When C2H10Br2N4OS2 (space group No. 13) is calculated with r2SCAN+rVV10, the volume of the unit cell is 512.0 Å³ and the number of atoms in the cell is 42. We ran vdW-DF3-opt2 on LaCu2Si (space group No. 63) and found that its volume of the unit cell is 289.0 Å³ and its number of atoms in the cell is 16.